First-principles data

Na2BaSrP2 (P-4m2) / r²SCAN / cell volume V 185.5 Å³ / number of formula units Z 1
Sc2InO (R-3m) / GGA-PBEsol / unit cell volume (hexagonal axes, Z = 3) 196.1 Å³
BaFe2P2 (I4/mmm) / rev-vdW-DF2 / cell volume (10 atoms) 179.5 Å³
Ca3PdAl3Ge2 (P-62m) / r²SCAN / unit-cell volume (9 atoms) 183.4 Å³
BaVNiAs2 (I-4m2) / SevenNet-0 (machine-learned potential) / unit cell volume 213.6 Å³ / number of atoms in the cell 10
V4CrNi (P4/mmm) / GGA-PBEsol / volume of the unit cell (Z = 1) 73.18 Å³
ScHfSn (P4/nmm) / PET-OMat-S (machine-learned potential) / conventional cell volume 140.6 Å³ / number of atoms in the cell 6
Nb2Se5 (I4/mmm) / GGA-PBE / cell volume V (14 atoms) 561.1 Å³
NbMo2WTe8 (Pm) / PBE+D3(BJ) / unit-cell volume 293.5 Å³ / number of atoms in the cell 12
Cu3FeO4 (Ibam) / r²SCAN / conventional cell volume (32 atoms) 346.6 Å³
CrAl8 (P63/mcm) / r²SCAN / volume of the unit cell 279.0 Å³ / number of formula units Z 2
Co2B (I4/mcm) / PBE+D3 / volume of the unit cell (12 atoms) 101.4 Å³ / volume per atom 8.450 Å³
ZrTiB4 (P6/mmm) / SevenNet-l3i5 (machine-learned potential) / unit-cell volume 56.74 Å³ / number of formula units Z 1 / volume per atom 9.457 Å³
CoRh3P4S4 (R3) / HSE / unit cell volume (hexagonal axes) 518.4 Å³ / number of formula units Z 3
PbMg3SSe3 (Pmm2) / GGA-PBEsol / volume of the conventional unit cell 221.7 Å³ / number of atoms in the cell 8
AcGeTe6 (Cm) / r2SCAN+D4 / unit cell volume 521.9 Å³ / number of formula units Z 2 / volume per atom 32.62 Å³
Mn2Ti3O8 (Pmna) / HSE / cell volume (Z = 2) 306.8 Å³ / volume per atom 11.80 Å³
Ga2Hf2O7 (C2/m) / r²SCAN / cell volume (22 atoms) 272.9 Å³
Mg5Au6Sn9 (R3m) / r²SCAN / unit cell volume (hexagonal axes) 1446 Å³ / number of atoms in the cell 60
RhGeAs (Pmn21) / r²SCAN / unit cell volume 101.5 Å³ / number of formula units Z 2 / volume per atom 16.91 Å³
ScZr4Co5 (P4/mmm) / MACE-MPA-0 (machine-learned potential) / unit cell volume (Z = 1) 161.1 Å³
TiWC2 (R3m) / HSE03 / unit-cell volume (hexagonal axes, 12 atoms) 121.8 Å³
LiTa3O3 (Pm-3m) / r²SCAN / unit cell volume 78.26 Å³ / number of formula units Z 1
K2TeI2Br2 (Pmmn) / r²SCAN / unit-cell volume 568.7 Å³ / number of atoms in the cell 14 / volume per atom 40.62 Å³